Computed values

monoclinic Li2LaYSe4 (P2/m, No. 10)
functional: HSE06
calculated E_g: 2.4 eV

CaEuTi2N4 (Pmm2)
functional: r²SCAN+U
site-averaged Eu spin moment (incl. induced contributions): 6.99 Bohr magnetons

monoclinic Sr3Ag4In7 (C2/m, No. 12)
functional: r2SCAN
n(Ag 4d) per atom summed over filled states: 9.8
occupied Ag 4d band center relative to the Fermi level: -5.21 eV
n(In 5s) per atom summed over filled states: 1.3
occupied In 5s band center relative to the Fermi level: -5.47 eV
n(In 5p) per atom summed over filled states: 2.4
occupied In 5p band center relative to the Fermi level: -2.54 eV

rhombohedral Y2Ni3Ir (R-3m, No. 166)
functional: r2SCAN
remark: metallic, and in good metals electrons carry most of the heat
κ_e (Wiedemann–Franz, 300 K): 19 W/mK
Pugh ratio (K/G): 2.83
longitudinal speed of sound: 4.78 km s⁻¹
S-wave velocity V_S: 2.34 km s⁻¹
average sound velocity: 2.63 km s⁻¹
Debye temp.: 313 K
lower limit of lattice thermal conductivity: 0.84 W/mK